Simulation summary

1. As2 Ga1 In3 P2 [#42]: PBE unit cell volume 845.3 Å³, number of formula units Z 4
2. B2 NiAl [Pm-3m]: SevenNet-l3i5 (machine-learned potential) conventional cell volume (2 atoms) 24.04 Å³, volume per atom 12.02 Å³
3. Ga5 Ta2 [#127]: r2SCAN volume of the unit cell (14 atoms) 236.9 Å³
4. BaZn [R-3m]: LDA unit cell volume (hexagonal axes) 180.6 Å³, number of atoms in the cell 6, volume per atom 30.09 Å³
5. P1 Pd1 Sm1 [#194]: r2SCAN cell volume 117.5 Å³, number of atoms in the cell 6, volume per atom 19.58 Å³
6. Ca1 O2 S2 Sr3 [#65]: r2SCAN unit-cell volume 354.4 Å³, number of formula units Z 2, volume per atom 22.15 Å³
7. Be12 Co1 [#139]: WC volume of the conventional unit cell 202.5 Å³, number of atoms in the cell 26, volume per atom 7.790 Å³
8. Ta3Nb2B6 [Amm2]: r2SCAN unit-cell volume (Z = 2) 235.4 Å³, volume per atom 10.70 Å³